Calculated properties

At the r2SCAN+rVV10 shifted to the HSE06 gap level, monoclinic Rb3AcPu2S6 in C2/m shows a calculated onset above band gap of 0.47 eV, an onset of direct absorption at 10 per μm of 3.88 eV, a direct absorption at 589 nm of 0.00 per μm and an efficiency of an ideal solar cell 0.5 μm thick by direct absorption of 7.0 %.

At the r2SCAN shifted to the HSE06 gap level, rhombohedral Y3PdO6 in R-3 shows a calculated onset above band gap of 0.00 eV, an onset of direct absorption at 10 per μm of 2.61 eV, a direct absorption at 589 nm of 0.00 per μm and an efficiency of an ideal solar cell 0.5 μm thick by direct absorption of 8.2 %.